Computed values

| formula | space group | theory | result |
|---|---|---|---|
| Ru2VO7 | No. 13 | PET-OMat, harmonic, at constant volume, on a structure that the potential relaxed and DFT didn't | MLIP harmonic CV(298 K) 185 J/(mol K) |
| Sc6Ge2AsTe3 | No. 12 | r²SCAN | energy above hull (E_hull) 12 meV/atom; E_coh 4.77 eV per atom; DOS at EF 0.24 per eV per atom; bare Sommerfeld coefficient 6.7 mJ/(mol K²); density 5.20 g/cm^3; DFT+SOC formation energy -1.302 eV per atom |